Calculated properties

r²SCAN gives the (11-20) surface of IrCsS2 (P6_3/mmc, #194) (t_film = 3.8 Å) (remark: doubtful) an E_vac − EF of 2.3 eV.
HSE06 predicts that the (101) surface of Mo6W (I4/mmm, #139) (t_film = 9.3 Å) has an E_vac − EF of 3.7 eV.
r²SCAN predicts that the (11-20) surface of Mo6TlS8 (R-3, #148) (outermost layer S, subsurface MoS) has an E_vac − EF of 5.1 eV.
r²SCAN gives the (103) surface of In7Pt2La (I4/mmm, #139) (outermost layer La, subsurface In) an E_vac − EF of 3.1 eV.
r²SCAN predicts that the (10-13) surface of InPtMg2 (P6_3/mmc, #194) has an E_vac − EF of 3.9 eV.
r²SCAN gives the (102) surface of chalcopyrite-type CuPN2 (outermost layer N, subsurface Cu2P2N2) an E_vac − EF of 5.5 eV.
r²SCAN gives the (10-10) surface of δ-TiU2 (outermost layer U, subsurface Ti) an E_vac − EF of 3.2 eV.
r²SCAN predicts that the (100) surface of VW4Mo4 (Fmmm) has an E_vac − EF of 4.7 eV.
r2SCAN+rVV10 gives the (24-1) surface of Sc3SbS (C2/c, #15) an E_vac − EF of 3.6 eV.
r²SCAN gives the (10-11) surface of Nb10Si7 (P-31m, #162) (outermost layer Nb, subsurface Si) an E_vac − EF of 3.9 eV.
r2SCAN+rVV10 gives the (10-14) surface of Sn4Sb2P (R-3m, #166) an E_vac − EF of 4.3 eV.
r²SCAN gives the (01-12) surface of Al8ScCa3 (R3m, #160) (outermost layer 2 Ca, subsurface 2 Al) an E_vac − EF of 2.8 eV.